Calculated properties

1. Y3Ag2Ga9 (space group Immm): DFT-r2SCAN distance between nearest gallium atoms 2.50 Å, shortest Ag–Ga bond length 2.59 Å, shortest Y–Ga bond length 3.10 Å
2. NaP (sodium monophosphide) (space group P2$_{1}$2$_{1}$2$_{1}$), small electron polaron: DFT-r2SCAN (remark: no self-trapped carrier was found) energy gain upon self-trapping 0.00 eV
3. C$_{13}$H$_{8}$ClNO$_{3}$ (space group P$\bar{1}$): r2SCAN+rVV10 formation energy from the elements -0.1 eV atom⁻¹
4. SnH6S2Cl6 (space group P321), (20-21) surface: r2SCAN+rVV10 (remark: perhaps lowered by a distortion) surface energy σ 0.2 J m⁻²
5. γ-Y2Si2O7 (space group P21/c), Si vacancy, in the growth that favours it most: r2SCAN with HSE06 band edges formation energy (charge +1, Fermi level at VBM) 4.49 eV, formation energy (charge 0, Fermi level at VBM) 6.68 eV, formation energy (charge -1, Fermi level at VBM) 9.26 eV, formation energy (charge -2, Fermi level at VBM) 11.72 eV, formation energy (charge -3, Fermi level at VBM) 15.05 eV, formation energy (charge -4, Fermi level at VBM) 18.95 eV
6. Ba$_{2}$InPt$_{4}$Sb$_{3}$ (space group P$\bar{4}$m2), antimony-121 Mössbauer spectra: DFT-r2SCAN site-averaged isomer shift δ$_{IS}$ (rel. to InSb) 0.98 mm/s
7. Sr2CaLaO4 (space group P2/m): DFT-r2SCAN average Sr Bader charge 1.42 e, average Ca Bader charge 1.49 e, average La Bader charge 1.75 e, average O Bader charge -1.52 e
8. PoSe$_{2}$ (space group P$\bar{3}$m1), temperature: 300: r2SCAN+rVV10 max. principal κ$_{L}$ (300 K, BTE, r2SCAN) 6.29 W/(m K), isotopically pure average lattice thermal conductivity at 300 K (r2SCAN, BTE) 4.75 W/(m K), Γ$_{4ph}$/Γ$_{total}$ of heat-carrying phonons at 300 K (r2SCAN, BTE) 8.8 %, phonon MFP at 50% of cumulative κ$_{L}$ at 300 K from the Boltzmann transport equation with r2SCAN 36.6 nm, a-axis lattice thermal conductivity at 300 K (r2SCAN, phonon BTE) 6.29 W/(m K), lattice thermal conductivity along the b axis at 300 K (BTE, r2SCAN) 6.29 W/(m K)
9. interface of AlAs with Al$_{0.0625}$Ga$_{0.9375}$As$_{0.8125}$Sb$_{0.1875}$, pseudomorphic on GaAs$_{0.75}$Sb$_{0.25}$(001): HSE06 + SOC electron barrier from AlAs into Al$_{0.0625}$Ga$_{0.9375}$As$_{0.8125}$Sb$_{0.1875}$ -0.205 eV, hole barrier from AlAs into Al$_{0.0625}$Ga$_{0.9375}$As$_{0.8125}$Sb$_{0.1875}$ -0.695 eV, theoretical energy gap of AlAs 1.832 eV, theoretical energy gap of Al$_{0.0625}$Ga$_{0.9375}$As$_{0.8125}$Sb$_{0.1875}$ 0.933 eV
10. Cu$_{2}$O$_{3}$S (space group P2$_{1}$/c), (010)-plane biaxial strain: +0.8%: DFT-HSE06 photon energy at which the absorption coefficient reaches 10 μm⁻¹ 3.744 eV, reflectivity at 589 nm 13.53 %, index of refraction at 589 nm 2.164, k (589 nm) 0.000, index of refraction at 193 nm 1.947, k (193 nm) 0.913
11. InRh$_{5}$Zr$_{2}$ (space group Pbam): DFT-r2SCAN optical absorption per unit volume of a small spherical particle in water between 400 and 700 nm 7.9 μm²/μm³, optical absorption per unit volume of a small spherical particle in water between 700 and 1350 nm 4.0 μm²/μm³
12. MgGa2Se4 (space group R-3m), on the lattice of MgAl2Se4: PET-OMat-S+D3(BJ) (machine-learned potential) lowest Γ-point phonon frequency excluding acoustic modes (imaginary reported as negative) 29.43 1/cm
13. FeNiO$_{6}$Sr$_{2}$ (space group Fm$\bar{3}$m): r2SCAN+U volume 11 Å^3/atom
14. Ba$_{4}$Mn$_{3}$O$_{12}$Ti (space group R$\bar{3}$m): r2SCAN+U total magnetic moment per atom 0.0 Bohr magnetons per atom
15. InPd$_{5}$ (space group C2/m): DFT-r2SCAN main component V$_{zz}$ of the EFG tensor at In 0.92 ×10²¹ V/m², indium electric field gradient (EFG) asymmetry parameter 0.46, size of the In NMR quadrupolar coupling C$_{Q}$ 17.2 MHz, highest In NQR frequency 2.82 MHz
16. Cr(110) on ZrO$_{2}$(110) (polar orthorhombic hafnia type): r2SCAN+rVV10 with HSE06 band edges electron Schottky barrier 1.36 eV
17. PdTe$_{2}$(0001) (P$\bar{3}$m1) on top of LaSF(001) (P4/nmm): r2SCAN+rVV10 shortest nearest-neighbor distance across the interface 3.35 Å, interface dipole Δ -0.0193 eV
18. ScZnSn (space group P63/mmc): DFT-r2SCAN unscreened plasma frequency 2.32 eV, root-mean-square Fermi velocity 4.94 ×10⁵ m/s, electrical resistivity times electron MFP 45.7 ×10⁻¹⁶ Ω m², minimum plasma energy ħω_p 2.00 eV, ω$_{p}$,max 2.47 eV, electrical resistivity times electron mean free path (ρ·λ) for transport along the best axis 40.8 ×10⁻¹⁶ Ω m²
19. Cu$_{2}$LaPt$_{3}$ (space group P6/mmm): DFT-PBEsol C33 299.2 GPa, C44 66.19 GPa, intraband plasma frequency ω$_{p}$ (isotropic average) 4.380 eV, basal-plane Drude plasma energy ħω_p 3.886 eV, bare c-axis plasma frequency ω$_{p}$,c 5.230 eV, (ρλ)_avg over directions 14.06 10⁻¹⁶ Ω m²
20. Ni$_{3}$Sn (space group Pmmn): DFT-r2SCAN unscreened plasma frequency 4.51 eV, root-mean-square Fermi velocity 4.14 ×10⁵ m/s, electrical resistivity times electron MFP 10.4 ×10⁻¹⁶ Ω m², minimum plasma energy ħω_p 4.07 eV, ω$_{p}$,max 4.82 eV, electrical resistivity times electron mean free path (ρ·λ) for transport along the best axis 8.94 ×10⁻¹⁶ Ω m²
21. CuIn$_{3}$Sc$_{5}$ (space group P6$_{3}$/mcm): DFT-r2SCAN maximum ρλ over the transport axes 44.5 ×10⁻¹⁶ Ω m²
22. C30H18F12N6P2RhS6 (space group C2/m): r2SCAN+rVV10 local magnetic moment on Rh 0.58 μB
23. La2Pd4AuSi3 (space group P-4m2): DFT-r2SCAN unscreened Drude ħω_p 4.42 eV, minimum unscreened plasma energy over polarizations 3.22 eV, lowest volume plasmon energy E$_{p}$ 13.18 eV, plasmonic quality factor −ε$_{1}$/ε$_{2}$ at 633 nm 0.18, solar absorptance of an opaque sample 40 %, fraction of daylight transmitted by a 10-nm-thick film 36 %
24. MgHg2Se3 (space group Imm2), Ni on Mg's site, in the growth that favours it most: r2SCAN+rVV10 with HSE06 band edges formation energy for E$_{F}$ in the middle of the band gap 0.50 eV
25. AgGa$_{2}$InLa (space group I$\bar{4}$m2): DFT-r2SCAN unscreened plasma frequency 4.01 eV, root-mean-square Fermi velocity 7.33 ×10⁵ m/s, electrical resistivity times electron MFP 23.9 ×10⁻¹⁶ Ω m², minimum plasma energy ħω_p 3.21 eV, ω$_{p}$,max 4.36 eV, electrical resistivity times electron mean free path (ρ·λ) for transport along the best axis 22.1 ×10⁻¹⁶ Ω m²
26. Pb(111) on orthorhombic perovskite-type NaTaO$_{3}$(001): r2SCAN+rVV10 (remark: this method failed a lab check: a work of adhesion's change between two substrates) work of separation (WoS) 0.390 J m⁻², adhesion work (no more than twice the surface energy of the metal) 0.391 J m⁻², contact angle (CA) 99.2 °
27. Ag$_{3}$AlSc$_{3}$Se$_{8}$ (space group R$\bar{3}$m): DFT-r2SCAN 4d-projected local density of states at the Fermi level per eV per silver atom 0.21, 3d-projected local density of states at the Fermi level per eV per scandium atom 0.096, 3p-projected local density of states at the Fermi level per eV per aluminum atom 0.006, 4p-projected local density of states at the Fermi level per eV per selenium atom 0.40
28. Mo$_{2}$NbSe$_{8}$V (space group Pmm2): HSE06+D3(BJ) formation energy from the elements -0.8 eV atom⁻¹
29. Cs3AuGe4 (space group Pmmn), -0.5% uniaxial strain along [010]: DFT (LDA) conduction-band effective mass 0.72 m0
30. NaLiBeGeSe4 (space group I-4): DFT-PBEsol hole effective mass m$_{h}$* harmonically averaged over directions 0.646 m0
31. GeMnNa$_{2}$O$_{4}$ (space group Pc), (011) surface plane, half a layer of Na termination above O and, on the other side, half a layer of Na termination above Na and O: r2SCAN+U average surface energy of the two slab faces 0.78 J m⁻², energy of filled surface states above the top of the valence band 0.31 eV, average of the principal surface stresses (mean of both faces, tension positive) 0.2 N/m
32. MnB$_{4}$ (manganese tetraboride) (space group Immm): DFT-r2SCAN reflectivity at 450 nm 44 %, reflectivity at 550 nm 41 %, reflectivity at 633 nm 39 %, reflectivity at 650 nm 38 %